Simulation summary

formula; symmetry; theory; remark; result
Ca6Se5; C2/m, monoclinic; HSE06; -; "theoretical minimum direct band gap 0.99 eV; theoretical band gap including spin-orbit coupling 0.89 eV"
Ba7H12At2; P-6, hexagonal; r²SCAN; -; "theoretical minimum direct band gap 3.59 eV; theoretical band gap including spin-orbit coupling 3.13 eV; theoretical minimum direct band gap with spin-orbit coupling 3.33 eV"
RbNa2BeF6; C2/c; HSE06; -; theoretical minimum direct band gap 3.60 eV
Ba3Sb2; R-3c, rhombohedral; HSE06; -; "theoretical minimum direct band gap 1.64 eV; theoretical band gap including spin-orbit coupling 1.44 eV; theoretical minimum direct band gap with spin-orbit coupling 1.50 eV"
PaCa2Na3Te6; C2/m, monoclinic; HSE06; -; "theoretical minimum direct band gap 2.33 eV; theoretical band gap including spin-orbit coupling 1.97 eV; theoretical minimum direct band gap with spin-orbit coupling 2.07 eV"
W2Cs3NCl10; I4/mmm, tetragonal; HSE06; -; theoretical minimum direct band gap 1.18 eV
MoTaAgO6; P-31c, trigonal; HSE06; -; "theoretical minimum direct band gap 2.26 eV; theoretical band gap including spin-orbit coupling 2.05 eV; theoretical minimum direct band gap with spin-orbit coupling 2.23 eV"
FeCe2BaS5; I4/mcm, tetragonal; HSE06; -; theoretical minimum direct band gap 2.28 eV
Al3FeSr2O8; P2_1, monoclinic; HSE06; -; theoretical minimum direct band gap 4.79 eV
InVO5P; P-1, triclinic; r2SCAN+U; -; theoretical minimum direct band gap 1.67 eV
Pm2TlLiS4; Cmcm, orthorhombic; HSE06; 4f levels left out; "theoretical minimum direct band gap 2.43 eV; theoretical band gap including spin-orbit coupling 2.19 eV; theoretical minimum direct band gap with spin-orbit coupling 2.42 eV"
Al5Nd3O12 garnet; -; HSE06; 4f levels left out; theoretical minimum direct band gap 5.45 eV